At the DFT (r2SCAN) level, GdAlF6 (Fm-3m) shows a volume of the unit cell (Z = 4) of 521.0 Å³.
According to DFT (r2SCAN), tetragonal Ag2 Cd1 S4 Ti1 (I-42m, tetragonal) has a conventional cell volume (16 atoms) of 372.8 Å³.
At the DFT (r2SCAN) level, trigonal Bi2 Ca3 (P-3m1, trigonal) (remark: doubtful: it relaxed to a cell whose proportions differ from the given one's by over 8%) shows a unit cell volume of 178.9 Å³ and a number of atoms in the cell of 5.
According to PBEsol+D3(BJ), trigonal Ba1 F6 K1 La1 (P3, trigonal) (remark: doubtful) has a unit-cell volume (9 atoms) of 140.9 Å³ and a volume per atom of 15.66 Å³.
According to DFT-PBEsol, D019 Fe3Sn has a cell volume of 105.6 Å³, a number of atoms in the cell of 8 and a volume per atom of 13.19 Å³.
According to DFT-PBEsol, tetragonal Ge3 In1 (I4/mmm, tetragonal) has a unit-cell volume (8 atoms) of 160.4 Å³ and a volume per atom of 20.04 Å³.
At the r2SCAN+rVV10 level, Ta3In (Pm-3n) shows a unit cell volume of 147.3 Å³ and a number of formula units Z of 2.
According to optPBE-vdW, trigonal Hf2 Se1 Te3 (P-3m1, trigonal) has a unit cell volume of 369.3 Å³ and a number of formula units Z of 2.
At the DFT (r2SCAN) level, tetragonal Cd2 Se1 Te1 (P-4m2, tetragonal) shows a cell volume V of 127.9 Å³ and a number of formula units Z of 1.
According to hybrid DFT (HSE06), Tl2FeF5 (P4/mmm) has a cell volume V (Z = 1) of 159.8 Å³.
According to DFT-PBE, tetragonal Ag1 Ga2 Hf1 (P4/mmm, tetragonal) has a volume of the conventional unit cell of 70.38 Å³ and a number of formula units Z of 1.
At the r2SCAN+rVV10 level, rhombohedral H1 S2 Ta1 (R3m, rhombohedral) shows a unit cell volume (hexagonal axes) of 181.9 Å³ and a number of formula units Z of 3.
At the DFT-PBE level, rock-salt GeSe (Fm-3m) shows a unit-cell volume (8 atoms) of 181.3 Å³.
According to DFT (r2SCAN), YMg4S5 (I4/mmm) has a unit-cell volume of 372.2 Å³ and a number of atoms in the cell of 20.
At the DFT (r2SCAN) level, cubic F8 Na6 Zn1 (Fm-3m, cubic) shows a volume of the unit cell of 769.2 Å³, a number of formula units Z of 4 and a volume per atom of 12.82 Å³.
According to PET-OMAD-S (machine-learned potential), tetragonal Hf2 O6 Ti1 (I4/mmm, tetragonal) has a unit cell volume of 182.3 Å³ and a number of atoms in the cell of 18.
According to DFT (r2SCAN), Sc6Ir5In (Immm) has a unit cell volume (Z = 2) of 416.6 Å³.
According to DFT (r2SCAN), rhombohedral Al4 C2 Ge1 (R-3m, rhombohedral) has a unit-cell volume (hexagonal axes, Z = 6) of 644.7 Å³.
According to r2SCAN+rVV10, hexagonal Br2 Sn1 (P6_3/m, hexagonal) has a unit-cell volume of 571.7 Å³ and a number of formula units Z of 6.
At the DFT-PBEsol level, hexagonal N4 Nb1 W2 Zr1 (P-6m2, hexagonal) shows a unit cell volume of 83.81 Å³ and a number of formula units Z of 1.
According to DFT-PBEsol, monoclinic Al2 C1 Ca6 (C2/m, monoclinic) has a unit-cell volume (Z = 2) of 505.7 Å³.
According to DFT (r2SCAN), Pr2OSe2 (P21/c) has a cell volume of 481.6 Å³, a number of formula units Z of 4 and a volume per atom of 24.08 Å³.
At the DFT (r2SCAN) level, trigonal C1 I3 Y3 (P-31m, trigonal) shows a unit-cell volume of 428.8 Å³, a number of formula units Z of 2 and a volume per atom of 30.63 Å³.
According to hybrid DFT (HSE06), orthorhombic Au1 S1 Se1 Y1 (Cmm2, orthorhombic) has a unit-cell volume (16 atoms) of 365.1 Å³.
At the DFT-PBEsol level, monoclinic Nb1 Si12 Ta2 Ti2 V1 (C2, monoclinic) shows a unit cell volume (36 atoms) of 499.3 Å³.
According to DFT (r2SCAN), trigonal C2 Se1 Ti3 (P-3m1, trigonal) has a unit-cell volume of 74.52 Å³, a number of formula units Z of 1 and a volume per atom of 12.42 Å³.
According to hybrid DFT (HSE06), tetragonal Ge1 Si3 Ta2 (P4mm, tetragonal) has a cell volume of 89.21 Å³ and a number of formula units Z of 1.
At the PET-OMat-S (machine-learned potential) level, Be2CuZnAl2 (Pm) shows a unit cell volume (12 atoms) of 163.2 Å³ and a volume per atom of 13.60 Å³.
According to DFT-PBEsol, monoclinic Ni1 Pd3 Ru2 Si3 (Pm, monoclinic) has a unit-cell volume of 119.2 Å³, a number of atoms in the cell of 9 and a volume per atom of 13.24 Å³.
At the DFT (r2SCAN) level, orthorhombic Cs1 F2 N3 P2 (Pmn2_1, orthorhombic) shows a conventional cell volume (Z = 2) of 275.0 Å³.
At the DFT (r2SCAN) level, Zr19N20 (I4/m) shows a unit cell volume (Z = 2) of 958.6 Å³ and a volume per atom of 12.29 Å³.
According to DFT-PBEsol, rhombohedral ordered MgSe0.4Te0.6 (R3m, rhombohedral) has a cell volume V (hexagonal axes) of 910.1 Å³ and a number of atoms in the cell of 30.